Calculated properties

crystal, space group, method, result
HfTcPtAl, F-43m, r2SCAN, distance to the next valence band 0.00 eV
OsY₄Cl₄, "C2/c, #15", r2SCAN+rVV10, mean electron effective mass 3.00 m_e